DFT results

Calculations on orthorhombic magnesium dinitrate (Mg(NO$_3$)$_2$) (Pca2$_1$) with r2SCAN shifted to the HSE06 gap yield a direct optical absorption onset E$_{onset}$ at 1 μm⁻¹ of 5.76 eV, a computed onset energy in excess of the band gap E$_g$ of 0.05 eV, a direct optical absorption onset E$_{onset}$ at 10 μm⁻¹ of 6.45 eV, a direct absorption coefficient at 589 nm of 0.00 per μm and an ideal solar cell efficiency for a 0.5 μm thick absorber with direct absorption only of 0.0 %.

With r2SCAN+rVV10, we obtain for a tetragonal Sr$_4$P$_2$O (001)/monoclinic AlGa$_3$N$_4$ (010) [wurtzite (11-20)] junction an ideal work of separation of 1.01 J m⁻², a shortest nearest-neighbour distance across the interface of 2.41 Å and a dipole-induced potential shift at the interface of -1.30 eV.